{"compound": "orthorhombic TaNb2N5", "space_group": "Cmc21", "method": "r²SCAN", "formation energy per atom [eV atom⁻¹]": -1.19}
{"compound": "Be(H2PO2)2", "space_group": "P41212", "system": "O vacancy, site 8b at 0.06 0.71 0.97", "method": "r2SCAN+rVV10 with HSE06 band edges", "remark": "further charges may be stable", "(0/2+) charge transition level above the VBM [eV]": 2.55, "(0/2+) charge transition level below the CBM [eV]": 4.97}
{"compound": "Nd3RuO7", "space_group": "Amm2", "method": "r²SCAN", "remark": "4f levels left out", "hull distance [meV/atom]": 0.0, "ρ [g/cm³]": 6.97, "total moment (4f moments not included) [μB per formula unit]": 0.00}
{"compound": "triclinic Cu9O2(PO4)4(OH)2", "space_group": "P-1", "method": "r2SCAN+U", "per-atom electron population of the occupied O(2p) states": 5.1, "band center ε_2p − E_VBM of occupied O states [eV]": -3.50}
{"compound": "L12 Pt3Ni", "method": "GGA-PBEsol", "N(E) within ~0.4 eV of E_F [states/eV per atom]": 1.467, "spin polarisation in the vicinity of the Fermi level [%]": -26.18, "largest normal-mode wavenumber at the simulation cell's Brillouin-zone center [cm^-1]": 234.6, "largest atomic spin magnetic moment [Bohr magnetons]": 0.629}
{"compound": "orthorhombic BiCoO3 (bismuth cobaltite)", "space_group": "Pnma", "method": "r2SCAN+U", "per-atom electron population of the occupied Bi(6s) states": 1.8, "band center ε_6s − E_VBM of occupied Bi states [eV]": -8.62, "per-atom electron population of the occupied Bi(6p) states": 1.3, "band center ε_6p − E_VBM of occupied Bi states [eV]": -4.18, "per-atom electron population of the occupied Co(3d) states": 6.8, "band center ε_3d − E_VBM of occupied Co states [eV]": -5.07}
{"compound": "Ba2ZnSbN", "space_group": "P21/m", "method": "r2SCAN+rVV10", "1D u_rms(Ba) at 0 K [Å]": 0.040, "1D u_rms(Zn) at 0 K [Å]": 0.046, "1D u_rms(Sb) at 0 K [Å]": 0.040, "1D u_rms(N) at 0 K [Å]": 0.070}
{"compound": "monoclinic BS2 (boron disulfide)", "space_group": "P21/c", "system": "P incorporated on the S sublattice, site 4e at 0.39 0.74 0.78, in the growth that favours it most", "method": "r2SCAN+rVV10 with HSE06 band edges", "E_form at the VBM (q = +1) [eV]": 0.90, "E_form at the VBM (q = 0) [eV]": 1.32, "E_form at the VBM (q = -1) [eV]": 3.37}